CsClO$_{3}$ in R3m
functional: r²SCAN
crystal density: 3.66 g/cm3
energy above the convex hull of competing phases: 90 meV/atom
cohesive energy of the solid: 2.93 eV/atom
measured: density 3.57 g/cm³